DFT results

We ran DFT (r2SCAN) on Mg3TiPt12 [P4/mmm] and found that its interband ε2 (3 eV) is 16 and its interband ε2 (5 eV) is 4.8.
We ran DFT (r2SCAN) on La5Ir2Pt2 [Cmce] and found that its interband ε2 (3 eV) is 14 and its interband ε2 (5 eV) is 8.5.
We ran DFT (r2SCAN) on NiSc6Se5 [C2/m] and found that its interband ε2 (3 eV) is 6.5 and its interband ε2 (5 eV) is 8.3.
We ran DFT (r2SCAN) on NbFe6Ge6 [P6/mmm] and found that its interband ε2 (0.5 eV) is 29, its interband ε2 (0.75 eV) is 44, its interband ε2 (1 eV) is 39, its interband ε2 (1.25 eV) is 32, its interband ε2 (1.5 eV) is 23 and its interband ε2 (2 eV) is 28.
We ran DFT (r2SCAN) on Ni2CuSb [Fm-3m] and found that its interband ε2 (0.5 eV) is 5.8, its interband ε2 (0.75 eV) is 2.2, its interband ε2 (1 eV) is 2.3, its interband ε2 (1.25 eV) is 5.9, its interband ε2 (1.5 eV) is 7.4 and its interband ε2 (2 eV) is 5.7.
When HfVZn4 [F-43m] is calculated with DFT (r2SCAN), the interband ε2 (3 eV) is 18 and the interband ε2 (5 eV) is 7.3.
We ran DFT (r2SCAN) on Sr2PtGe2 [C2/m] and found that its interband ε2 (3 eV) is 7.2 and its interband ε2 (5 eV) is 5.8.
When Ti2AuC [Cmcm] is calculated with DFT (r2SCAN), the interband ε2 (3 eV) is 13 and the interband ε2 (5 eV) is 12.
When ScHfCu4 [F-43m] is calculated with DFT (r2SCAN), the interband ε2 (0.5 eV) is 64, the interband ε2 (0.75 eV) is 51, the interband ε2 (1 eV) is 31, the interband ε2 (1.25 eV) is 25, the interband ε2 (1.5 eV) is 20 and the interband ε2 (2 eV) is 16.
When CrRh2O6 [P-31m] is calculated with DFT (r2SCAN), the interband ε2 (3 eV) is 7.7 and the interband ε2 (5 eV) is 7.1.
We ran DFT (r2SCAN) on Hf2GaAl [P21/m] and found that its interband ε2 (3 eV) is 12 and its interband ε2 (5 eV) is 13.
When YMg6Ag2 [P4/mmm] is calculated with DFT (r2SCAN), the interband ε2 (3 eV) is 4.2 and the interband ε2 (5 eV) is 1.9.